compound	symmetry	method	result
tetragonal V5Cr4Ga	P4/mmm	DFT-r2SCAN	nearest neighbours (V–Cr) 2.49 Å; nearest neighbours (V–Ga) 2.64 Å
hexagonal Ba3InTc2O9	P6_3/mmc	DFT-r2SCAN	nearest neighbours (Tc–O) 1.95 Å; nearest neighbours (In–O) 2.14 Å; nearest neighbours (Ba–O) 2.85 Å
cubic CaSiF6	Fm-3m	DFT-r2SCAN	nearest neighbours (Si–F) 1.69 Å; nearest neighbours (Ca–F) 2.24 Å
orthorhombic Sr4Ti4O11	Amm2	r²SCAN+U	nearest neighbours (Ti–O) 1.89 Å; nearest neighbours (Sr–O) 2.62 Å
trigonal SrGeSeO6	P312	DFT-r2SCAN	nearest neighbours (Se–O) 1.81 Å; nearest neighbours (Ge–O) 1.89 Å; nearest neighbours (Sr–O) 2.52 Å
rhombohedral Y3Rh8Sn	R3m	DFT-r2SCAN	nearest neighbours (Rh–Rh) 2.62 Å; nearest neighbours (Y–Rh) 3.02 Å; nearest neighbours (Rh–Sn) 3.03 Å
MnNiIr2	P4/mmm	DFT-r2SCAN	nearest neighbours (Mn–Ir) 2.61 Å; nearest neighbours (Ni–Ir) 2.61 Å
monoclinic TlPuO4	P2_1/c	DFT-r2SCAN	nearest neighbours (Pu–O) 1.82 Å; nearest neighbours (Tl–O) 2.76 Å
rhombohedral CsZn2MnI8	R-3	r²SCAN+U+rVV10	nearest neighbours (Zn–I) 2.58 Å; nearest neighbours (Mn–I) 2.89 Å; nearest neighbours (Cs–I) 4.10 Å
tetragonal InGaSn	I4mm	DFT-r2SCAN	nearest neighbours (Ga–Sn) 3.07 Å; nearest neighbours (In–Ga) 3.09 Å
cubic Sr8Rh5	Pm-3m	DFT-r2SCAN	nearest neighbours (Sr–Rh) 3.12 Å
orthorhombic Hf4CoGa3	Pmm2	DFT-r2SCAN	nearest neighbours (Ga–Ga) 2.49 Å; nearest neighbours (Co–Ga) 2.52 Å; nearest neighbours (Hf–Co) 2.58 Å; nearest neighbours (Hf–Ga) 2.75 Å